Calculations on LaFeSnO5 (Pna21) with r2SCAN+U+rVV10 yield a calculated density of 6.25 g/cm^3 and an energy relative to the most stable decomposition products of 43 meV per atom.
Calculations on potassium phosphide (P63/mmc, #194) with r2SCAN+rVV10 and r2SCAN yield a frequency ω of the strongest infrared-active mode of 173 cm-1, a maximum IR mode intensity of 342 km/mol, a total integrated IR intensity of 833 km/mol and a highest polar LO phonon frequency of 210 cm-1.
Calculations on Fe4Pt (I4/m, #87) with r2SCAN yield an ε1 at 633 nm of -7.5 and an imaginary relative permittivity (2nk) at 633 nm of 20.
With AM05, we obtain for HgGeF6 (R-3, #148) a softest optical mode frequency at q = 0 (negative if unstable) of 96.61 cm-1.